DFT results

At the PBEsol level, BaSrAlTaO6 [F-43m] shows a bulk modulus of 180 GPa.